First-principles data

[DFT-r2SCAN] inverse Heusler Fe2CoSi (space group #216): critical tensile strain ε_c at peak stress = 18 %, theoretical tensile strength σ_max in the cubic [001] direction = 12.31 GPa
[DFT-r2SCAN] D019 La3Al: critical tensile strain ε_c at peak stress = 32 %, ideal tensile strength in the [001] direction = 7.07 GPa